MgZrNi2Sb2 (space group I-42d), at 600 K | r2SCAN | median mean free path of heat carriers: 22 nm | thermal-conductivity-weighted median phonon group velocity: 2.9 km s⁻¹ | median phonon lifetime (heat-carrying modes): 6.4 ps
Ni₃Ag₃Sn₂ (space group P6̄m2, hexagonal) | PBEsol | lowest zone-centre optic mode frequency (negative when imaginary): 69.86 cm^-1
HfTiAgCu (space group P4mm, tetragonal) | mBEEF | formation enthalpy: -0.13 eV atom⁻¹
HfW2N3 (space group R32) | PET-MAD-S 1.6 (machine-learned potential) | lowest zone-centre optic mode frequency (negative when imaginary): 134.0 cm^-1
ordered In₀.₂Al₀.₈Sb (space group I4̄, tetragonal) | PET-OMAD-S (machine-learned potential) | cell volume per atom: 30.1 Å³/atom
Nb₄MoRh (space group P2/m, monoclinic) | r2SCAN | real part ε1 of the complex permittivity for 633 nm light: -13 | ε2 at 633 nm: 34
C12H12N2S2 (space group P-1), at 3 GPa | optPBE-vdW | calculated E_gap: 2.23 eV
o'-P₂O₅ | r2SCAN+rVV10 | density: 2.98 g/cm³ | signed distance to the hull of all other phases (positive above): -256 meV/atom | cohesive energy: 5.21 eV atom⁻¹; vs experiment: density = 2720 kg/m³ (layer form); P4O10 (phase not stated): cohesive energy = 1612.8 kcal/mol (298 K, crystalline, thermochemical)
NiTi(PO₄)₂ (space group R3, rhombohedral) | r2SCAN+U (remark: without LO-TO splitting) | highest optical phonon frequency at Γ: 1274 cm^-1
TiSnS₃(001) surface (space group Pnma, orthorhombic), terminated by S over Sn, from the bulk band edges | r2SCAN+rVV10 | surface electron affinity χ: 4.93 eV
Ba₆Te₅Se (space group C2/m, monoclinic) | r2SCAN+rVV10 | shear modulus: 19.3 GPa | Young's modulus (Y): 48.6 GPa | Poisson's ratio (μ): 0.26 | density: 5.08 g/cm³ | bulk modulus: 33.5 GPa | universal anisotropic index: 1.5
Ba₂GeSb₄S₁₀ (space group P4₂/mbc, tetragonal), N_S defect, most favourable growth environment for this defect, position 16i, (x, y, z) = (0.02, 0.15, 0.35) | r2SCAN+rVV10 with HSE06 band edges (remark: further charges may be stable) | defect formation energy E^f for a mid-gap Fermi level: 2.49 eV
Ta₂WIr (space group P4/mmm, tetragonal) | r2SCAN | bulk modulus B: 277 GPa
Rh₃Si₂ (space group C2/m, monoclinic) | rev-vdW-DF2 | cell volume per atom: 14.2 Å³/atom
DyVB₄ (space group Pbam, orthorhombic) | r2SCAN | bulk modulus B: 217 GPa
BaAg₂BSe₄ (space group I4̄2m, tetragonal) | r2SCAN | Se 4p-band center vs. EF (occupied states): -2.68 eV
KMg₄Sb₃ (space group P4/mmm, tetragonal) | AM05 | formation enthalpy: -0.43 eV atom⁻¹
double perovskite La₂ZnMnO₆ | r2SCAN+U | energy separation to the next valence band of the same spin: 0.00 eV
Sc₄SbS₃ (space group Pmm2, orthorhombic) | HISS | calculated E_gap: 0.00 eV
CaLa₃Co (space group Pm3̄m, cubic) | r2SCAN | formation enthalpy: 0.03 eV atom⁻¹
Eu₂Ir₂O₇ (space group Fd3̄m, cubic) | r2SCAN | density: 9.75 g/cm³
VNi2 on Si(001) | r2SCAN | interface energy per unit area: -0.09 J m⁻²
Mg₅Pd₆Zn (space group Immm, orthorhombic) | r2SCAN | average Bader volume of Mg: 5.4 Å3 | average Bader volume of Pd: 24.0 Å3 | average Bader volume of Zn: 12.6 Å3
SrMg₃Zn₂ (space group P6/mmm, hexagonal) | r2SCAN | bulk modulus B: 40 GPa
MgMnTeO₆ (space group P312, trigonal) | r2SCAN+U | hull distance: 0.0 meV/atom | density: 5.18 g/cm³ | formation energy with SOC: -1.870 eV atom⁻¹
In₃Te₄ (space group R3̄m, rhombohedral), W_In defect (site 1 of 2), 1/12 substitution | vdW-DF-cx | density of electronic states g(E) within roughly 0.4 eV on either side of the Fermi level: 0.425 states/eV per atom
CaPdNiP₂ (space group I4̄m2, tetragonal), +2.4% axial strain in the [001] direction | HSE06 | calculated E_gap: 0.00 eV
diamond (C), Si_C–P_C center | r2SCAN (remark: the host may rearrange around P_C–Si_C(-3)) | (−1/−3) level relative to the valence band maximum: 4.48 eV
Hf₃Mn₂Zn (space group P4/mmm, tetragonal) | r2SCAN | L* value: 73 | CIELAB a*: 4 | b* coordinate in CIELAB colour space: 4 | CIELAB chroma C*: 6
Pd₄Ag₅ (space group Immm, orthorhombic), under biaxial strain of -3% in the (100) plane | PBEsol | cell volume per atom: 15.2 Å³/atom
Ga₄Al₃PAs₆ (space group R3m, rhombohedral) | LDA | orientationally averaged effective hole mass (harmonic average): 0.150 mₑ
Sr₂TiSnO₆ (space group C2/m, monoclinic), conduction electrons | HSE06+SOC | thermopower at 900 K for a doping level of 1e+18 cm⁻³: -743 μV K⁻¹ | thermopower at 900 K for a doping level of 1e+19 cm⁻³: -545 μV K⁻¹ | thermopower at 900 K for a doping level of 1e+20 cm⁻³: -356 μV K⁻¹ | thermopower at 900 K for a doping level of 1e+21 cm⁻³: -210 μV K⁻¹